DFT results

Formula; Space group; Method; Remark; Result
Cs2PtHg; Fm-3m; r2SCAN+rVV10; -; "unit cell volume 565.1 Å³; number of formula units Z 4; volume per atom 35.32 Å³"
tetragonal CaO6Sn2Sr; P4/mmm, no. 123; rigid-ion Morse (force field); -; "unit-cell volume 132.0 Å³; number of atoms in the cell 10"
monoclinic AlC3Mg2Nb6; Cm, no. 8; vdW-DF3-opt2; -; "unit-cell volume 367.5 Å³; number of atoms in the cell 24"
tetragonal Al2InP3; I-4m2, no. 119; PET-MAD-S 1.6+D3(BJ) (machine-learned potential); -; "conventional cell volume (12 atoms) 261.9 Å³; volume per atom 21.83 Å³"
Cu2RuWO6; C2/m; r2SCAN meta-GGA; -; unit cell volume (Z = 4) 524.8 Å³
orthorhombic MoW2; Fmmm, no. 69; r2SCAN meta-GGA; -; "unit cell volume (Z = 4) 189.8 Å³; volume per atom 15.82 Å³"
cubic CoFe2Rh; Fm-3m, no. 225; r2SCAN meta-GGA; -; "cell volume 200.5 Å³; number of formula units Z 4; volume per atom 12.53 Å³"
monoclinic As3Mn7; C2/m, no. 12; r2SCAN+rVV10; -; cell volume (20 atoms) 294.2 Å³
tetragonal At2Cs2K2O; I4/mmm, no. 139; HSE06 hybrid DFT; -; "volume of the unit cell 604.1 Å³; number of formula units Z 2"
triclinic Cd3Hg2MgSe2Te4; P1, no. 1; DFT (PBEsol); doubtful: it relaxed to a cell whose proportions differ from the given one's by over 8%; "conventional cell volume (Z = 1) 383.0 Å³; volume per atom 31.91 Å³"
full-Heusler AlFe2Nb; -; DFT (PBE); -; "cell volume V 206.3 Å³; number of formula units Z 4; volume per atom 12.89 Å³"
orthorhombic Au2Cs2SSe; Amm2, no. 38; r2SCAN+rVV10; -; "volume of the conventional unit cell 402.8 Å³; number of formula units Z 2"
C6N6O3; P21; rVV10; -; volume of the unit cell (Z = 2) 380.1 Å³
orthorhombic CGeSi; Imm2, no. 44; vdW-DF3-opt2; -; volume of the conventional unit cell (12 atoms) 172.4 Å³
monoclinic cobaltous arsenate; P21/c, no. 14; r2SCAN+U; -; unit cell volume (Z = 2) 311.0 Å³
rhombohedral sodium potassium niobate; R3, no. 146; RPBE; -; "conventional cell volume (hexagonal axes) 403.6 Å³; number of atoms in the cell 30"
tetragonal Ag3Pt4Sn; I4/mmm, no. 139; r2SCAN+rVV10; -; "unit cell volume 259.4 Å³; number of formula units Z 2"
BaAg2SiSe4; I-42m; AM05; -; conventional cell volume (Z = 2) 411.6 Å³
orthorhombic Li2SiSr; Pmmn, no. 59; r2SCAN meta-GGA; -; "unit cell volume 181.8 Å³; number of atoms in the cell 8; volume per atom 22.72 Å³"
rhombohedral Ac2CaHfO6; R3, no. 146; HSE06 hybrid DFT; -; unit cell volume (hexagonal axes, 30 atoms) 460.8 Å³
orthorhombic Ca2Cu; Pnma, no. 62; r2SCAN meta-GGA; -; "cell volume V 338.4 Å³; number of atoms in the cell 12"
trigonal Cu3InZn3; P3m1, no. 156; r2SCAN meta-GGA; -; conventional cell volume (77 atoms) 1082 Å³
trigonal GaIr3Sc2; P-3m1, no. 164; PET-MAD-S 1.6 (machine-learned potential); -; "conventional cell volume (Z = 2) 187.0 Å³; volume per atom 15.58 Å³"
tetragonal Al6As5P; P-4m2, no. 115; PET-MAD-S 1.6 (machine-learned potential); -; "unit cell volume 270.1 Å³; number of formula units Z 1; volume per atom 22.51 Å³"